Simulation summary

Within r2SCAN meta-GGA, 3R β-cuprous thiocyanate is found to have a vibrational free energy (50 K) of 78 meV/atom, a vibrational free energy (100 K) of 75 meV/atom, a vibrational free energy (200 K) of 61 meV/atom, a vibrational free energy (298 K) of 38 meV/atom, a vibrational free energy (600 K) of -68 meV/atom and a vibrational free energy (1000 K) of -262 meV/atom. BaZn5 (space group Cmcm, no. 63) was studied in r2SCAN meta-GGA, where its vibrational free energy (50 K) equals 22 meV/atom, its vibrational free energy (100 K) equals 16 meV/atom, its vibrational free energy (200 K) equals -9 meV/atom, its vibrational free energy (298 K) equals -46 meV/atom, its vibrational free energy (600 K) equals -203 meV/atom and its vibrational free energy (1000 K) equals -470 meV/atom. Within r2SCAN+rVV10, BaSr2S3 (space group Immm, no. 71) is found to have a vibrational free energy (50 K) of 28 meV/atom, a vibrational free energy (100 K) of 23 meV/atom, a vibrational free energy (200 K) of 3 meV/atom, a vibrational free energy (298 K) of -29 meV/atom, a vibrational free energy (600 K) of -170 meV/atom and a vibrational free energy (1000 K) of -416 meV/atom. MgVF4 (space group Cmmm, no. 65) was studied in r2SCAN+U, where its vibrational free energy (50 K) equals 57 meV/atom, its vibrational free energy (100 K) equals 56 meV/atom, its vibrational free energy (200 K) equals 47 meV/atom, its vibrational free energy (298 K) equals 29 meV/atom, its vibrational free energy (600 K) equals -62 meV/atom and its vibrational free energy (1000 K) equals -239 meV/atom. Li2(BF4)F (space group I4_1/amd, no. 141) was studied in r2SCAN meta-GGA, where its vibrational free energy (50 K) equals 76 meV/atom, its vibrational free energy (100 K) equals 74 meV/atom, its vibrational free energy (200 K) equals 65 meV/atom, its vibrational free energy (298 K) equals 48 meV/atom, its vibrational free energy (600 K) equals -38 meV/atom and its vibrational free energy (1000 K) equals -206 meV/atom. Na3Ca3AlSb4 (space group P63mc) was studied in r2SCAN+rVV10, where its vibrational free energy (50 K) equals 25 meV/atom, its vibrational free energy (100 K) equals 19 meV/atom, its vibrational free energy (200 K) equals -5 meV/atom, its vibrational free energy (298 K) equals -40 meV/atom, its vibrational free energy (600 K) equals -191 meV/atom and its vibrational free energy (1000 K) equals -451 meV/atom. Within r2SCAN+U, SnV3O8 (space group P1, no. 1) is found to have a vibrational free energy (50 K) of 74 meV/atom, a vibrational free energy (100 K) of 74 meV/atom, a vibrational free energy (200 K) of 68 meV/atom, a vibrational free energy (298 K) of 55 meV/atom, a vibrational free energy (600 K) of -18 meV/atom and a vibrational free energy (1000 K) of -169 meV/atom. Within r2SCAN meta-GGA, perovskite potassium zinc trifluoride (space group Pm-3m, no. 221) is found to have a vibrational free energy (50 K) of 40 meV/atom, a vibrational free energy (100 K) of 37 meV/atom, a vibrational free energy (200 K) of 22 meV/atom, a vibrational free energy (298 K) of -4 meV/atom, a vibrational free energy (600 K) of -122 meV/atom and a vibrational free energy (1000 K) of -338 meV/atom. Ag2Cu2TiS4 (space group I-42m) was studied in r2SCAN meta-GGA, where its vibrational free energy (50 K) equals 35 meV/atom, its vibrational free energy (100 K) equals 30 meV/atom, its vibrational free energy (200 K) equals 9 meV/atom, its vibrational free energy (298 K) equals -21 meV/atom, its vibrational free energy (600 K) equals -157 meV/atom and its vibrational free energy (1000 K) equals -396 meV/atom. Within r2SCAN+rVV10, BaPb2(CO3)2F2 (space group R-3m, no. 166) is found to have a vibrational free energy (50 K) of 79 meV/atom, a vibrational free energy (100 K) of 76 meV/atom, a vibrational free energy (200 K) of 61 meV/atom, a vibrational free energy (298 K) of 38 meV/atom, a vibrational free energy (600 K) of -66 meV/atom and a vibrational free energy (1000 K) of -256 meV/atom. ZnMnAlS4 (space group Imma, no. 74) was studied in r2SCAN meta-GGA, where its vibrational free energy (50 K) equals 43 meV/atom, its vibrational free energy (100 K) equals 41 meV/atom, its vibrational free energy (200 K) equals 28 meV/atom, its vibrational free energy (298 K) equals 5 meV/atom, its vibrational free energy (600 K) equals -106 meV/atom and its vibrational free energy (1000 K) equals -310 meV/atom. Within r2SCAN meta-GGA, Sr2PrSbO6 (space group P2_1/c, no. 14) is found to have a vibrational free energy (50 K) of 55 meV/atom, a vibrational free energy (100 K) of 53 meV/atom, a vibrational free energy (200 K) of 41 meV/atom, a vibrational free energy (298 K) of 20 meV/atom, a vibrational free energy (600 K) of -81 meV/atom and a vibrational free energy (1000 K) of -272 meV/atom. PbAl2S4 (space group Cccm) was studied in r2SCAN meta-GGA, where its vibrational free energy (50 K) equals 43 meV/atom, its vibrational free energy (100 K) equals 39 meV/atom, its vibrational free energy (200 K) equals 21 meV/atom, its vibrational free energy (298 K) equals -6 meV/atom, its vibrational free energy (600 K) equals -128 meV/atom and its vibrational free energy (1000 K) equals -349 meV/atom. Within r2SCAN meta-GGA, Ba2AuN2 (space group C2/c) is found to have a vibrational free energy (50 K) of 40 meV/atom, a vibrational free energy (100 K) of 33 meV/atom, a vibrational free energy (200 K) of 7 meV/atom, a vibrational free energy (298 K) of -29 meV/atom, a vibrational free energy (600 K) of -179 meV/atom and a vibrational free energy (1000 K) of -435 meV/atom. CdBeS2 (space group P-4m2, no. 115) was studied in r2SCAN meta-GGA, where its vibrational free energy (50 K) equals 49 meV/atom, its vibrational free energy (100 K) equals 46 meV/atom, its vibrational free energy (200 K) equals 33 meV/atom, its vibrational free energy (298 K) equals 11 meV/atom, its vibrational free energy (600 K) equals -97 meV/atom and its vibrational free energy (1000 K) equals -298 meV/atom. Within r2SCAN meta-GGA, AgMgZnF6 (space group C2/c) is found to have a vibrational free energy (50 K) of 49 meV/atom, a vibrational free energy (100 K) of 47 meV/atom, a vibrational free energy (200 K) of 35 meV/atom, a vibrational free energy (298 K) of 13 meV/atom, a vibrational free energy (600 K) of -91 meV/atom and a vibrational free energy (1000 K) of -287 meV/atom.